Simulation summary

Crystal & Space group & Theory & Remark & Result \\
\hline
GaAl₃O₆ & No. 206 & hybrid DFT (HSE06) & - & net magnetic moment 0.00 μB/formula unit \\
ZnCo3Fe8O16 & P-4m2 & DFT (r2SCAN) & the magnetic order is undecided & net moment 30.45 μB/formula unit \\
cubic K₂PdBr₆ & - & r2SCAN+rVV10 & - & magnetic moment 0.00 μB/formula unit \\
Ba₂Ru₃O₁₀ & No. 12 & DFT (r2SCAN) & - & net moment 0.09 μB/formula unit \\
V₁₂O₂₉ & No. 12 & r2SCAN+U & the magnetic order is undecided & total magnetic moment 2.00 μB per formula unit \\
Mg3NF3 & Pm-3m & r2SCAN+rVV10 & - & net magnetisation 0.00 μB per formula unit \\
Fe₂P & No. 140 & SOGGA & another spin order may be lower & net magnetisation 2.76 μB per formula unit \\
Zr₆Si₁₁ & No. 38 & DFT (r2SCAN) & - & magnetic moment per formula unit 0.00 μB \\
VClBr3 & Pmn21 & HSE06+D3(BJ) & another spin order may be lower & total magnetic moment 1.0 μB/formula unit \\
Cs₂ReF₆ & No. 164 & DFT (r2SCAN) & - & total spin moment per formula unit 0.00 μB \\
Heusler MnFe₂Si & - & DFT (LDA) & other calculations of this phase find no net moment & total magnetic moment 2.99 μB per formula unit \\
LiCaB & No. 62 & DFT (r2SCAN) & - & magnetic moment 0.00 μB per formula unit \\
Mg₅Ga₂ & No. 72 & DFT (LDA) & - & magnetic moment 0.00 μB per formula unit \\
K4SiSe4 & P-421c & DFT (r2SCAN) & - & total spin moment 0.00 μB/formula unit \\
Mg₆Ni₁₃Rh₃Si₇ & No. 160 & DFT (r2SCAN) & - & net moment 0.00 μB/formula unit \\
FeCo₃Ge & No. 63 & DFT (r2SCAN) & - & magnetic moment per formula unit 7.56 μB \\
GdY₂Sc₃O₆(O₂)₃ & No. 8 & PBE0 & the magnetic order is undecided & total magnetic moment 7.00 μB per formula unit \\
La2CrAlO6 & P4/mmm & r2SCAN+rVV10 & not the ground state & magnetic moment 3.0 μB per formula unit \\
Hf3Cr2C2N3 & R3m & hybrid DFT (HSE06) & another spin order may be lower & magnetic moment per formula unit 5.18 μB \\
Ba₃W₂O₉ & No. 167 & r2SCAN+rVV10 & - & net magnetisation 0.00 μB per formula unit \\
PbMn₁₅O₄F₂₄ & No. 8 & r2SCAN+U & - & total magnetic moment 0.00 μB/formula unit \\
La₃FeAl₂O₉ & No. 164 & DFT (PBE) & doubtful; another spin order may be lower & magnetic moment 5.00 μB/formula unit \\
MgSnAs₈ & No. 20 & r2SCAN+rVV10 & - & magnetic moment 0.00 μB per formula unit \\
CuBe2GaSe4 & I-42m & r2SCANh & - & total spin moment per formula unit 0.00 μB \\